Calculated properties

At the r2SCAN level, monoclinic MgSn(PO4)2 (C2/m, monoclinic) shows a hole mass along the b-axis of 1.3 mₑ, a hole mass along an axis tilted 10° from [101] of 3.6 mₑ and a hole mass along an axis tilted 21° from [10−1] of 8.3 mₑ.
According to r2SCAN, trigonal La6FeSn2S14 (P3, trigonal) has a hole mass parallel to the c-axis of 2.5 mₑ.